r²SCAN predicts that La5Cu2Zn (I4/mcm, tetragonal) has a magnetic moment of 0.1 μB per atom. r²SCAN gives Cd2CoO4 (Fddd, orthorhombic) a magnetic moment of 0.0 μB per atom. r2SCAN+rVV10 gives K3GdP2 (Ibam) a magnetic moment of 1.2 μB per atom. r²SCAN predicts that Fr2KAmF6 (Fm-3m, cubic) has a magnetic moment of 0.6 μB per atom. HSE gives CdBe5Se6 (P2_1, monoclinic) a magnetic moment of 0.0 μB per atom. r²SCAN predicts that orthorhombic SrCuO2 has a magnetic moment of 0.0 μB per atom. r²SCAN gives La15GdO24 (C2, monoclinic) a magnetic moment of 0.2 μB per atom. r²SCAN predicts that CeMn2GeN (Cmcm) has a magnetic moment of 0.2 μB per atom.